DFT results

We ran r2SCAN+rVV10 on the (100) surface of Ba6Hf5S16 [I4/mmm] (ending in Ba6Hf5S16 over Ba6Hf5S16, from the bulk band edges) and found that its surface EA is 4.14 eV.